Calculated properties

When Cu₃AgCo [#160] is calculated with PBEsol, the second-order elastic constant C13 is 97.93 GPa, the second-order elastic constant C33 is 267.7 GPa, the second-order elastic constant C44 is 48.46 GPa, the largest on-site spin moment is 1.673 μB, the Hill-averaged Poisson ratio is 0.335 and the longitudinal sound velocity vl (polycrystalline) is 5.037 km/s.

We ran PBEsol on RbCsS [#131] and found that its second-order elastic constant C13 is 10.09 GPa, its second-order elastic constant C33 is 29.29 GPa, its second-order elastic constant C44 is 5.03 GPa, its Hill-averaged Poisson ratio is 0.322, its longitudinal sound velocity vl (polycrystalline) is 2.717 km/s and its speed of sound (shear waves, polycrystal) is 1.392 km/s.

We ran GFN1-xTB (tight binding) on Ag2ZnI4 [I-4] and found that its second-order elastic constant C13 is 8.64 GPa, its second-order elastic constant C33 is 16.91 GPa, its second-order elastic constant C44 is 8.19 GPa, its Hill-averaged Poisson ratio is 0.264, its longitudinal sound velocity vl (polycrystalline) is 2.081 km/s and its speed of sound (shear waves, polycrystal) is 1.179 km/s.

We ran SG4 on BaAu [P63/mmc] and found that its second-order elastic constant C13 is 22.56 GPa, its second-order elastic constant C33 is 91.25 GPa, its second-order elastic constant C44 is 14.13 GPa, its Hill-averaged Poisson ratio is 0.318, its longitudinal sound velocity vl (polycrystalline) is 2.680 km/s and its speed of sound (shear waves, polycrystal) is 1.384 km/s.

We ran HSE06 on AgIrSc₂ [#123] and found that its second-order elastic constant C13 is 89.04 GPa, its second-order elastic constant C33 is 211.4 GPa, its second-order elastic constant C44 is 63.32 GPa, its Hill-averaged Poisson ratio is 0.316, its longitudinal sound velocity vl (polycrystalline) is 4.764 km/s and its speed of sound (shear waves, polycrystal) is 2.470 km/s.

We ran PBEsol on Sc2GeTe [R-3m] and found that its second-order elastic constant C13 is 53.70 GPa, its second-order elastic constant C33 is 114.7 GPa, its second-order elastic constant C44 is 58.66 GPa, its intraband plasma frequency ωp (isotropic average) is 2.761 eV, its ωp (basal plane) is 2.816 eV and its Drude plasma frequency for light polarized along c is 2.647 eV.

We ran HSE06 on AuMgBa₂ [#123] and found that its second-order elastic constant C13 is 15.72 GPa, its second-order elastic constant C33 is 27.92 GPa, its second-order elastic constant C44 is 12.88 GPa, its Hill-averaged Poisson ratio is 0.270, its longitudinal sound velocity vl (polycrystalline) is 2.581 km/s and its speed of sound (shear waves, polycrystal) is 1.449 km/s.

When AuTa [#123] is calculated with HSE06, the second-order elastic constant C13 is 156.2 GPa, the second-order elastic constant C33 is 318.4 GPa, the second-order elastic constant C44 is 124.7 GPa, the Hill-averaged Poisson ratio is 0.322, the longitudinal sound velocity vl (polycrystalline) is 4.223 km/s and the speed of sound (shear waves, polycrystal) is 2.166 km/s.

We ran PBEsol on NiPt₂Ta [#119] and found that its second-order elastic constant C13 is 210.2 GPa, its second-order elastic constant C33 is 404.2 GPa, its second-order elastic constant C44 is 135.6 GPa, its intraband plasma frequency ωp (isotropic average) is 4.314 eV, its ωp (basal plane) is 4.204 eV and its Drude plasma frequency for light polarized along c is 4.527 eV.

We ran PBEsol on Al₂GaP₂Sb [#119] and found that its second-order elastic constant C13 is 53.85 GPa, its second-order elastic constant C33 is 110.6 GPa, its second-order elastic constant C44 is 48.53 GPa, its Hill-averaged Poisson ratio is 0.269, its Vickers hardness predicted by an empirical model is 5.986 GPa and its longitudinal sound velocity vl (polycrystalline) is 5.816 km/s.

We ran PBEsol on Fe₅Ge [#164] and found that its second-order elastic constant C13 is 112.4 GPa, its second-order elastic constant C33 is 397.5 GPa, its second-order elastic constant C44 is 66.41 GPa, its largest on-site spin moment is 2.409 μB, its Hill-averaged Poisson ratio is 0.334 and its longitudinal sound velocity vl (polycrystalline) is 5.968 km/s.

We ran PBEsol on Zn₄SeTe₃ [#156] and found that its second-order elastic constant C13 is 29.62 GPa, its second-order elastic constant C33 is 104.4 GPa, its second-order elastic constant C44 is 20.04 GPa, its Hill-averaged Poisson ratio is 0.301, its longitudinal sound velocity vl (polycrystalline) is 3.875 km/s and its speed of sound (shear waves, polycrystal) is 2.069 km/s.

We ran HISS on KSbF6 [R-3] and found that its second-order elastic constant C13 is 6.20 GPa, its second-order elastic constant C33 is 19.76 GPa, its second-order elastic constant C44 is 6.45 GPa, its Hill-averaged Poisson ratio is 0.308, its longitudinal sound velocity vl (polycrystalline) is 2.353 km/s and its speed of sound (shear waves, polycrystal) is 1.239 km/s.

When HgMg3S2Te2 [P3m1] is calculated with PBEsol, the second-order elastic constant C13 is 30.80 GPa, the second-order elastic constant C33 is 63.70 GPa, the second-order elastic constant C44 is 11.71 GPa, the Hill-averaged Poisson ratio is 0.357, the longitudinal sound velocity vl (polycrystalline) is 3.754 km/s and the speed of sound (shear waves, polycrystal) is 1.770 km/s.

When SnPdLa [#187] is calculated with PBEsol, the second-order elastic constant C13 is 56.16 GPa, the second-order elastic constant C33 is 77.43 GPa, the second-order elastic constant C44 is 34.65 GPa, the intraband plasma frequency ωp (isotropic average) is 3.551 eV, the ωp (basal plane) is 2.925 eV and the Drude plasma frequency for light polarized along c is 4.552 eV.

We ran PBEsol on YLa₂Ag [#99] and found that its second-order elastic constant C13 is 29.78 GPa, its second-order elastic constant C33 is 40.04 GPa, its second-order elastic constant C44 is 31.78 GPa, its intraband plasma frequency ωp (isotropic average) is 3.947 eV, its ωp (basal plane) is 4.124 eV and its Drude plasma frequency for light polarized along c is 3.565 eV.

We ran PBEsol on CuPtW [#107] and found that its second-order elastic constant C13 is 198.2 GPa, its second-order elastic constant C33 is 322.3 GPa, its second-order elastic constant C44 is 158.3 GPa, its intraband plasma frequency ωp (isotropic average) is 5.280 eV, its ωp (basal plane) is 5.779 eV and its ρ0λ averaged over transport directions is 11.00 10⁻¹⁶ Ω m².

When GaPt₂Sc [#123] is calculated with HSE06, the second-order elastic constant C13 is 101.0 GPa, the second-order elastic constant C33 is 342.7 GPa, the second-order elastic constant C44 is 53.23 GPa, the Hill-averaged Poisson ratio is 0.346, the longitudinal sound velocity vl (polycrystalline) is 4.337 km/s and the speed of sound (shear waves, polycrystal) is 2.102 km/s.

We ran PBEsol on Ru₂TaMg [#123] and found that its second-order elastic constant C13 is 106.9 GPa, its second-order elastic constant C33 is 251.3 GPa, its second-order elastic constant C44 is 79.49 GPa, its Hill-averaged Poisson ratio is 0.281, its longitudinal sound velocity vl (polycrystalline) is 5.243 km/s and its speed of sound (shear waves, polycrystal) is 2.893 km/s.

When WMn2Ge [P4/mmm] is calculated with PBEsol, the second-order elastic constant C13 is 182.9 GPa, the second-order elastic constant C33 is 453.7 GPa, the second-order elastic constant C44 is 87.28 GPa, the Hill-averaged Poisson ratio is 0.325, the longitudinal sound velocity vl (polycrystalline) is 5.790 km/s and the speed of sound (shear waves, polycrystal) is 2.948 km/s.

We ran HISS on IrLiS₂ [#164] and found that its second-order elastic constant C13 is 40.68 GPa, its second-order elastic constant C33 is 96.23 GPa, its second-order elastic constant C44 is 30.59 GPa, its Hill-averaged Poisson ratio is 0.265, its longitudinal sound velocity vl (polycrystalline) is 4.654 km/s and its speed of sound (shear waves, polycrystal) is 2.632 km/s.

When Hf₂BiNaO₆ [#146] is calculated with PBEsol, the second-order elastic constant C13 is 71.05 GPa, the second-order elastic constant C33 is 176.3 GPa, the second-order elastic constant C44 is 71.25 GPa, the Hill-averaged Poisson ratio is 0.262, the longitudinal sound velocity vl (polycrystalline) is 5.019 km/s and the speed of sound (shear waves, polycrystal) is 2.852 km/s.

We ran HSE06 on V2CuAl [P4/mmm] and found that its second-order elastic constant C13 is 117.8 GPa, its second-order elastic constant C33 is 276.1 GPa, its second-order elastic constant C44 is 120.1 GPa and its Hill-averaged Poisson ratio is 0.369.

When Al₂InP₂Sb [#119] is calculated with PBEsol, the second-order elastic constant C13 is 51.35 GPa, the second-order elastic constant C33 is 98.61 GPa, the second-order elastic constant C44 is 44.83 GPa, the Hill-averaged Poisson ratio is 0.279, the Vickers hardness predicted by an empirical model is 5.283 GPa and the longitudinal sound velocity vl (polycrystalline) is 5.377 km/s.